Simulation summary

Task: estimate the r²SCAN result for Zr<sub>7</sub>Co<sub>2</sub>Pd<sub>2</sub> [Imm2].
Answer: Bader volume averaged over Zr sites 17.2 Å³, Bader volume averaged over Co sites 21.9 Å³ and Bader volume averaged over Pd sites 25.4 Å³